Computed values

1. trigonal In2Se3 (space group P31m, no. 157), temperature: 300: Boltzmann equation in PET-MAD, on a structure that the potential relaxed and DFT didn't coherence fraction κC/κL at 300 K (MLIP, BTE) 10 %, fraction of the scattering of heat-carrying phonons arising from four-phonon (4ph) processes at 300 K in a Boltzmann transport calculation with a machine learning interatomic potential (MLIP) 22 %, phonon mean free path at which the normalized cumulative κL reaches 0.5 (BTE with an MLFF, T = 300 K) 27.7 nm
2. delafossite LaCuO2 (space group R-3m, no. 166), temperature: 300: Boltzmann equation in PET-MAD, on a structure that the potential relaxed and DFT didn't coherence fraction κC/κL at 300 K (MLIP, BTE) 1 %, fraction of the scattering of heat-carrying phonons arising from four-phonon (4ph) processes at 300 K in a Boltzmann transport calculation with a machine learning interatomic potential (MLIP) 21 %, phonon mean free path at which the normalized cumulative κL reaches 0.5 (BTE with an MLFF, T = 300 K) 160.2 nm
3. tetragonal Cu2MgSiSe4 (space group I-42m, no. 121), temperature: 300: Boltzmann equation in PET-MAD, on a structure that the potential relaxed and DFT didn't coherence fraction κC/κL at 300 K (MLIP, BTE) 3 %, fraction of the scattering of heat-carrying phonons arising from four-phonon (4ph) processes at 300 K in a Boltzmann transport calculation with a machine learning interatomic potential (MLIP) 15 %, phonon mean free path at which the normalized cumulative κL reaches 0.5 (BTE with an MLFF, T = 300 K) 107.2 nm
4. rhombohedral K2Mg(CO3)2 (space group R-3m, no. 166), temperature: 300: Boltzmann equation in PET-MAD, on a structure that the potential relaxed and DFT didn't coherence fraction κC/κL at 300 K (MLIP, BTE) 15 %, fraction of the scattering of heat-carrying phonons arising from four-phonon (4ph) processes at 300 K in a Boltzmann transport calculation with a machine learning interatomic potential (MLIP) 33 %, phonon mean free path at which the normalized cumulative κL reaches 0.5 (BTE with an MLFF, T = 300 K) 7.0 nm, BTE-calculated a-axis lattice thermal conductivity κL at T = 300 K using a machine learning potential (MLP) 3.18 W/(m·K), κph,b (300 K, MLIP + BTE) 3.18 W/(m·K), κL along c at 300 K (MLIP-BTE) 1.91 W/(m·K)
5. orthorhombic PdTeO3 (space group Pnma, no. 62), temperature: 300: Boltzmann equation in PET-MAD, on a structure that the potential relaxed and DFT didn't coherence fraction κC/κL at 300 K (MLIP, BTE) 8 %, fraction of the scattering of heat-carrying phonons arising from four-phonon (4ph) processes at 300 K in a Boltzmann transport calculation with a machine learning interatomic potential (MLIP) 7 %, phonon mean free path at which the normalized cumulative κL reaches 0.5 (BTE with an MLFF, T = 300 K) 19.6 nm
6. rhombohedral SmLuS2F2 (space group R-3m, no. 166), temperature: 300: Boltzmann equation in PET-OMat, on a structure that the potential relaxed and DFT didn't coherence fraction κC/κL at 300 K (MLIP, BTE) 4 %, fraction of the scattering of heat-carrying phonons arising from four-phonon (4ph) processes at 300 K in a Boltzmann transport calculation with a machine learning interatomic potential (MLIP) 8 %, phonon mean free path at which the normalized cumulative κL reaches 0.5 (BTE with an MLFF, T = 300 K) 43.7 nm
7. triclinic K2Li3InO4 (space group P-1, no. 2), temperature: 300: Boltzmann equation in PET-MAD, on a structure that the potential relaxed and DFT didn't coherence fraction κC/κL at 300 K (MLIP, BTE) 34 %, fraction of the scattering of heat-carrying phonons arising from four-phonon (4ph) processes at 300 K in a Boltzmann transport calculation with a machine learning interatomic potential (MLIP) 17 %, phonon mean free path at which the normalized cumulative κL reaches 0.5 (BTE with an MLFF, T = 300 K) 5.7 nm
8. AgLa3SiTe7 (space group P63), temperature: 300: Boltzmann equation in PET-MAD, on a structure that the potential relaxed and DFT didn't coherence fraction κC/κL at 300 K (MLIP, BTE) 13 %, fraction of the scattering of heat-carrying phonons arising from four-phonon (4ph) processes at 300 K in a Boltzmann transport calculation with a machine learning interatomic potential (MLIP) 5 %, phonon mean free path at which the normalized cumulative κL reaches 0.5 (BTE with an MLFF, T = 300 K) 30.6 nm
9. monoclinic CaZnPt2O6 (space group C2/m, no. 12), temperature: 300: Boltzmann equation in PET-MAD, on a structure that the potential relaxed and DFT didn't coherence fraction κC/κL at 300 K (MLIP, BTE) 3 %, fraction of the scattering of heat-carrying phonons arising from four-phonon (4ph) processes at 300 K in a Boltzmann transport calculation with a machine learning interatomic potential (MLIP) 7 %, phonon mean free path at which the normalized cumulative κL reaches 0.5 (BTE with an MLFF, T = 300 K) 46.2 nm
10. monoclinic NaBi5Te8 (space group C2/m, no. 12), temperature: 300: Boltzmann equation in PET-MAD, on a structure that the potential relaxed and DFT didn't coherence fraction κC/κL at 300 K (MLIP, BTE) 25 %, fraction of the scattering of heat-carrying phonons arising from four-phonon (4ph) processes at 300 K in a Boltzmann transport calculation with a machine learning interatomic potential (MLIP) 11 %, phonon mean free path at which the normalized cumulative κL reaches 0.5 (BTE with an MLFF, T = 300 K) 11.7 nm
11. tetragonal K3Ba2Sb3 (space group I-42m, no. 121), temperature: 300: Boltzmann equation in PET-MAD, on a structure that the potential relaxed and DFT didn't coherence fraction κC/κL at 300 K (MLIP, BTE) 23 %, fraction of the scattering of heat-carrying phonons arising from four-phonon (4ph) processes at 300 K in a Boltzmann transport calculation with a machine learning interatomic potential (MLIP) 23 %, phonon mean free path at which the normalized cumulative κL reaches 0.5 (BTE with an MLFF, T = 300 K) 11.0 nm
12. monoclinic TlCo2SbO6 (space group C2/m, no. 12), temperature: 300: Boltzmann equation in PET-MAD, on a structure that the potential relaxed and DFT didn't coherence fraction κC/κL at 300 K (MLIP, BTE) 1 %, fraction of the scattering of heat-carrying phonons arising from four-phonon (4ph) processes at 300 K in a Boltzmann transport calculation with a machine learning interatomic potential (MLIP) 7 %, phonon mean free path at which the normalized cumulative κL reaches 0.5 (BTE with an MLFF, T = 300 K) 29.8 nm